{"compound": "fcc Ir", "space_group": "Fm-3m", "method": "DFT-r2SCAN", "heat of formation [eV per atom]": 0.0}
{"compound": "Be1 Hg5 S3 Se3", "space_group": "P3m1, no. 156", "method": "DFT-HSE06", "remark": "doubtful: it includes the strain energy of another functional's geometry", "heat of formation [eV per atom]": -0.3}
{"compound": "Ga1 S5 Sb1 Sr2", "space_group": "Cmc21, no. 36", "method": "DFT-r2SCAN", "heat of formation [eV per atom]": -1.4}
{"compound": "K3 O5 Rb1 Sb2", "space_group": "Cm, no. 8", "method": "DFT-r2SCAN", "heat of formation [eV per atom]": -1.7}